## fcc Au(111)/orthorhombic ScAlN2(110) [wurtzite (10-10)] interface, lattice match 4
r2SCAN+rVV10 results
remark: this method failed a lab check: work of separation
work of separation: 1.55 J m⁻²

## cuprite Cu2O(111)/columbite CaNb2O6(100) interface
r2SCAN+rVV10 results
work of separation: 0.78 J m⁻²
shortest nearest-neighbor distance across the interface: 1.88 Å
potential step due to the interface dipole: 2.31 eV

## P-3m1 SrZn2P2(0001) on Pnma BiCuS2(100)
r2SCAN+rVV10 results
work of separation: 0.828 J m⁻²
shortest nearest-neighbor distance across the interface: 2.31 Å
potential step due to the interface dipole: 0.177 eV

## trigonal Sc2C(01-11)/hexagonal GaN(10-10) interface
r2SCAN+rVV10 results
remark: this method failed a lab check: work of separation
work of separation: 2.41 J m⁻²

## D022 NbGa3(001)/chalcopyrite MgGeAs2(001) interface
r2SCAN+rVV10 results
remark: this method failed a lab check: work of separation
work of separation: 1.86 J m⁻²

## cubic LaZn(110)/fcc Au(111) interface, lattice match 2
r2SCAN+rVV10 results
work of separation: 2.61 J m⁻²
shortest nearest-neighbor distance across the interface: 2.47 Å
work function of LaZn minus that of Au: -2.04 eV

## bcc Ta(110)/orthorhombic PbO(100) interface
r2SCAN+rVV10 results
remark: this method failed a lab check: work of separation
work of separation: 0.909 J m⁻²

## P63/mmc Cr2AlC(0001) on P-62m Pd2Si(11-21)
r2SCAN+rVV10 results
work of separation: 4.37 J m⁻²
shortest nearest-neighbor distance across the interface: 2.38 Å
work function of Cr2AlC minus that of Pd2Si: -0.31 eV

## Sn(100) coating on thortveitite-structured Y2Si2O7(110)
r2SCAN+rVV10 results
remark: this method failed a lab check: a work of adhesion's change between two substrates
work of separation: 0.53 J m⁻²
W_adh (upper limit 2 × metal surface energy): 0.53 J m⁻²
Young's contact angle: 96 °

## cubic Mo3Ga(110)/chalcopyrite AgGaTe2(110) interface
r2SCAN+rVV10 results
remark: this method failed a lab check: work of separation
work of separation: 2.71 J m⁻²

## hexagonal CdSe(0001)A/hexagonal Al5C3N(0001) interface
r2SCAN+rVV10 results
work of separation: 0.52 J m⁻²
shortest nearest-neighbor distance across the interface: 2.73 Å
potential step due to the interface dipole: 0.93 eV

## cubic CdS(110)/eulytite-type Bi4Ge3O12(110) interface
r2SCAN+rVV10 results
work of separation: 0.492 J m⁻²
shortest nearest-neighbor distance across the interface: 2.20 Å
potential step due to the interface dipole: 0.368 eV

## tetragonal SnF4(001)/tetragonal Ba2CaWO6(001) interface
r2SCAN+rVV10 results
work of separation: 0.477 J m⁻²
shortest nearest-neighbor distance across the interface: 2.74 Å
potential step due to the interface dipole: 3.01 eV

## rock-salt KI(100)/rhombohedral AlF3(01-12) interface
r2SCAN+rVV10 results
work of separation: 0.47 J m⁻²
shortest nearest-neighbor distance across the interface: 2.40 Å
potential step due to the interface dipole: -2.30 eV

## tetragonal TiAlN2(001) [rock salt (100)]/cubic NaF(100) interface
r2SCAN+rVV10 results
remark: this method failed a lab check: work of separation
work of separation: 0.388 J m⁻²

## orthorhombic AlInN2(010) [wurtzite (10-10)]/rhombohedral Ga2O3(01-12) interface
r2SCAN+rVV10 results
work of separation: 1.48 J m⁻²
shortest nearest-neighbor distance across the interface: 1.96 Å
potential step due to the interface dipole: -0.403 eV